ZnSb₂O₆ (P4₂/mnm, no. 136), at 600 K | r2SCAN meta-GGA | median heat-carrier MFP: 30 nm | median speed of heat-carrying phonons: 3.7 km s⁻¹ | median lifetime of heat-carrying phonons: 7.0 ps
In₂GeTe (I4̄2d, no. 122), at 300 K | r2SCAN+rVV10 | median heat-carrier MFP: 94 nm | median speed of heat-carrying phonons: 1.7 km s⁻¹ | median lifetime of heat-carrying phonons: 53 ps
ZnGeP₂ (P4̄m2, no. 115), at 600 K | r2SCAN meta-GGA | median heat-carrier MFP: 190 nm | median speed of heat-carrying phonons: 3.1 km s⁻¹ | median lifetime of heat-carrying phonons: 59 ps
PtF₄ (Fdd2, no. 43), at 600 K | r2SCAN meta-GGA | median heat-carrier MFP: 12 nm | median speed of heat-carrying phonons: 1.7 km s⁻¹ | median lifetime of heat-carrying phonons: 5.8 ps